Computed values

According to derived from r2SCAN and from AFQMC on cohesion (with the RPA's size correction), beta-NaFeO2-type MgSiN2 has a volume-normalised AFQMC cohesive energy of 0.5081 eV/Å³.